Calculated properties

Calculations on tetragonal Cu$_2$GaBSe$_4$ [I$\bar{4}$] with r2SCAN yield a 1D u$_{rms}$(Cu) at 0 K of 0.051 Å, a 1D u$_{rms}$(Ga) at 0 K of 0.043 Å, a 1D u$_{rms}$(B) at 0 K of 0.060 Å and a 1D u$_{rms}$(Se) at 0 K of 0.039 Å.

With r²SCAN+rVV10, we obtain for tetragonal MgHgSn$_2$P$_4$ [I$\bar{4}$] a 1D u$_{rms}$(Mg) at 0 K of 0.060 Å, a 1D u$_{rms}$(Hg) at 0 K of 0.043 Å, a 1D u$_{rms}$(Sn) at 0 K of 0.039 Å and a 1D u$_{rms}$(P) at 0 K of 0.051 Å.